Computed values

At the r2SCAN level, orthorhombic La3Sc2Ag3 (Immm, no. 71) shows a resistivity–mean free path product along the worst axis of 42.9 ×10⁻¹⁶ Ω m² and a spin polarization P of the electric current of 2 %. At the r2SCAN level, Al on Mg's site next to B on Mg's site in MgO (Fm-3m) (remark: Al_Mg–B_Mg(-1) has rearranged away from the named sites; Al_Mg–B_Mg can rearrange into a lower defect; some electrons of B_Mg(-2) may be the host's own) shows an E_b (Al_{Mg}^{+} + B_{Mg}^{2-} -> (Al_{Mg}–B_{Mg})^{-}, positive means attraction) of 1.51 eV. According to r²SCAN+rVV10, orthorhombic HfSnTe3 (Pnma, no. 62) has a Bader partial charge averaged over Hf sites of 1.84 e, a Bader partial charge averaged over Sn sites of 0.68 e and a Bader partial charge averaged over Te sites of -0.84 e. According to r2SCAN, trigonal AcCuAsH (P3m1, no. 156) has a principal EFG component V_zz at the Ac site of 10.2 ×10²¹ V/m², an Ac quadrupolar asymmetry parameter η_Q of 0.00, a principal EFG component V_zz at the Cu site of -0.89 ×10²¹ V/m², a Cu quadrupolar asymmetry parameter η_Q of 0.00, a modulus of the copper nuclear quadrupole coupling e²Qq/h of 4.73 MHz and a frequency of the uppermost Cu NQR line of 2.36 MHz. According to HSE06, LiLa4Mn3O12 (P-1) has a computed energy gap for one spin direction of 4.12 eV. According to r2SCAN, BaAg2SiSe2Te2 (Fmm2) (+1% uniaxial strain along [001]) has an elastic strain energy of 0.186 meV per atom and an axial stress under uniaxial loading (tensile positive) of 0.230 GPa. According to HSE06 + spin-orbit coupling, trigonal CaCd2As2 (P-3m1, no. 164) has an intrinsic Seebeck coefficient at 600 K with DOS scattering of -731 μV K⁻¹ and an intrinsic Seebeck coefficient at 900 K with DOS scattering of -486 μV K⁻¹. According to r²SCAN with HSE06 band edges, S on O's site in Li4WO5 (P-1) (site 2i at 0.17 0.81 0.57, in the growth that favours it most) (remark: further charges may be stable) has a formation energy in the +4 charge state with the Fermi level at the valence band maximum of -6.44 eV, a formation energy in the +2 charge state with the Fermi level at the valence band maximum of -1.63 eV and a formation energy in the 0 charge state with the Fermi level at the valence band maximum of 1.90 eV. According to r²SCAN+rVV10, single-layer GeSe contacted by TiN (110) (remark: the sheet didn't stay whole) has an unrelaxed W_sep of 2.97 J/m^2, a work function Φ of the contact of 3.06 eV and a change in E_vac after adding the 2D layer of 1.18 eV. At the r2SCAN level, marcasite-type RuSb2 shows a F_vib including zero-point energy at 50 K of 30 meV per atom, a F_vib including zero-point energy at 100 K of 27 meV per atom, a F_vib including zero-point energy at 200 K of 8 meV per atom, a F_vib including zero-point energy at 298 K of -21 meV per atom, a F_vib including zero-point energy at 600 K of -154 meV per atom and a F_vib including zero-point energy at 1000 K of -390 meV per atom. According to r2SCAN, monoclinic Sc7Cl10 (C2/m, no. 12) has an opposite-spin valence band edge below the VBM of 0.07 eV and a conduction band edge splitting ΔE_c between spin channels of 0.02 eV. At the r²SCAN+rVV10 with HSE06 band edges level, InOCl on GaS shows a CBO (InOCl − GaS) of -0.961 eV. According to r2SCAN, tetragonal Ra2PdO4 (I4/mmm, no. 139) has a wavelength of the dip in reflectivity of 400 nm and a reflectivity at the bottom of the spectral dip of 11 %. At the HSE06 level, a cadmium-for-gallium substitution (CdGa) in a-O0.6Ga0.4 (remark: this method missed its lab check; a learned potential made the glass) shows a site-to-site standard deviation of the vertical transition level (0 → -1) relative to the valence band maximum of 0.24 eV and a site-to-site standard deviation of the vertical transition level (-1 → 0) relative to the valence band maximum of 0.20 eV. At the r2SCAN level, orthorhombic CaLaMg4 (Imm2, no. 44) shows an imaginary part of the interband dielectric function at 0.5 eV of 82, an imaginary part of the interband dielectric function at 0.75 eV of 69, an imaginary part of the interband dielectric function at 1 eV of 48, an imaginary part of the interband dielectric function at 1.25 eV of 25, an imaginary part of the interband dielectric function at 1.5 eV of 18 and an imaginary part of the interband dielectric function at 2 eV of 10. According to r2SCAN, rhombohedral Sc4Rh2Ag (R-3m, no. 166) has an imaginary part of the interband dielectric function at 3 eV of 11 and an imaginary part of the interband dielectric function at 5 eV of 11.